formula & symmetry & functional & result \\
\hline
BaRuSi & Cmcm & r²SCAN+rVV10 & interband ε_2 at 0.5 eV 23; interband ε_2 at 0.75 eV 22; interband ε_2 at 1 eV 21; interband ε_2 at 1.25 eV 13; interband ε_2 at 1.5 eV 7.9; interband ε_2 at 2 eV 7.7 \\
Mg₃WN₄ & I4̄2m & HSE06 hybrid DFT & average volume per atom 12.9 A^3/atom \\
V₃Ru₃Pt₂ & Pmmm & r2SCAN meta-GGA & stiffness coefficient c11 403 GPa; stiffness coefficient c12 189 GPa; stiffness coefficient c13 177 GPa; stiffness coefficient c22 388 GPa; stiffness coefficient c23 196 GPa; stiffness coefficient c33 378 GPa \\
Li₂ReCl₆ & R3̄ & r²SCAN+rVV10 & Pugh's ratio B/G 1.63; P-wave velocity V_P 3.09 km s⁻¹; shear sound velocity 1.79 km s⁻¹; Debye sound velocity v_D 1.99 km s⁻¹; T_D 214 K; κ_L,min 0.48 W/m-K \\